Simulation summary

At the PBEsol level, GaAlN₂ (P3m1, no. 156) shows a unit cell volume of 43.68 Å³, a number of formula units Z of 1 and a volume per atom of 10.92 Å³.

At the rev-vdW-DF2 level, PbPt2Te3 (P-3m1) shows a unit cell volume (12 atoms) of 313.7 Å³.

According to r2SCAN+rVV10, Tl₃SeI (P6₃/mmc, no. 194) has a unit cell volume (Z = 2) of 361.5 Å³.

According to EAM (force field), CoAu₂Ag (Pmm2, no. 25) has a unit cell volume (Z = 1) of 62.08 Å³.

At the PET-OMAD-S (machine-learned potential) level, Ca₂SbI (R-3m, no. 166) shows a unit cell volume (hexagonal axes) of 399.9 Å³ and a number of atoms in the cell of 12.

At the r2SCAN level, TiNb₃B₄ (Pmm2, no. 25) shows a unit cell volume of 89.62 Å³ and a number of formula units Z of 1.

According to r2SCAN+SOC, Pt10SiGe (P-1) (remark: doubtful: the cells may differ in a second way, such as a distortion that only some of them made, so their differences needn't come from the stated change) has a unit cell volume of 184.6 Å³ and a number of formula units Z of 1.

According to r2SCAN, TaWMo2N4 (Pmm2) has a unit cell volume of 82.69 Å³ and a number of atoms in the cell of 8.

According to rev-vdW-DF2, PdV₂Te₆ (C2/m, no. 12) has a unit cell volume of 440.3 Å³ and a number of formula units Z of 2.

According to PBEsol, LaMn₂Ga₂ (I4/mmm, no. 139) (remark: not the ground state) has a unit cell volume (Z = 2) of 182.1 Å³.

According to r2SCAN, Mo₄Ni₃Si₅ (Amm2, no. 38) has a unit cell volume of 295.4 Å³, a number of atoms in the cell of 24 and a volume per atom of 12.31 Å³.

At the r2SCAN level, K2Na3Mn2I9 (R3) shows a unit cell volume (hexagonal axes, Z = 3) of 2185 Å³.

At the r2SCAN level, Ba₂Ti₃Ta₄O₁₈ (P2₁/c, no. 14) shows a unit cell volume (54 atoms) of 685.8 Å³.

At the LDA level, Hf8Si (I4/mmm) shows a unit cell volume (18 atoms) of 352.6 Å³.

According to r2SCAN+rVV10, Rb₂MoSe₃ (C2/m, no. 12) has a unit cell volume (Z = 4) of 816.5 Å³.

According to r2SCANh, In₁₅GeIrSi₇O₄₀ (P1, no. 1) has a unit cell volume (Z = 1) of 905.0 Å³.

According to MACE-MPA-0 (machine-learned potential), Li2ClBr (P4/mmm) has a unit cell volume of 76.76 Å³ and a number of atoms in the cell of 4.

According to r2SCAN, MgCdSTe (Pmc2₁, no. 26) has a unit cell volume of 230.7 Å³ and a number of formula units Z of 2.

At the r2SCAN+rVV10 level, Ag2TcI6 (R-3) shows a unit cell volume (hexagonal axes) of 879.7 Å³ and a number of formula units Z of 3.

At the r2SCAN+rVV10 level, AlGeP (Imm2, no. 44) shows a unit cell volume (Z = 4) of 255.2 Å³.

At the HSE12s level, VPd₂ (Immm, no. 71) shows a unit cell volume (6 atoms) of 83.77 Å³.

According to SCAN0, Mg₄SeSTe₂ (I-4, no. 82) has a unit cell volume of 451.1 Å³ and a number of formula units Z of 2.

At the r2SCAN level, NbRu₅Si₄ (P4/mmm, no. 123) shows a unit cell volume (Z = 1) of 130.0 Å³.

According to r2SCAN, ordered CuGa₀.₅Al₀.₅S₂ (I-4, no. 82) has a unit cell volume (16 atoms) of 295.5 Å³.